Simulation summary

r2SCAN meta-GGA gives pucherite (bismuth vanadate) a mean phonon frequency (Bi) of 86 cm-1, a mean phonon frequency (V) of 398 cm-1 and a mean phonon frequency (O) of 406 cm-1.